Simulation summary

Br3HSi [P6_3] by r2SCAN+D4 -> unit cell volume 301.8 Å³, number of atoms in the cell 10
LiSe [P-1] by GGA-PBEsol -> unit cell volume (4 atoms) 81.89 Å³
Mg2RhSr [Cmcm] by r²SCAN -> unit cell volume (Z = 4) 391.7 Å³, volume per atom 24.48 Å³
NbRe2Ta2W4 [I4/mmm] by r²SCAN -> unit cell volume 292.5 Å³, number of formula units Z 2
AgF2 [Cmce] by r2SCAN+rVV10 -> unit cell volume 162.8 Å³, number of atoms in the cell 12
BaGe [Cmcm] by PET-OMAD-S (machine-learned potential) -> unit cell volume (8 atoms) 255.1 Å³
Cu5Ga7Mg [Imm2] by r²SCAN -> unit cell volume 378.0 Å³, number of formula units Z 2, volume per atom 14.54 Å³
Co2Cu5 [Immm] by GGA-PBEsol -> unit cell volume (Z = 2) 154.9 Å³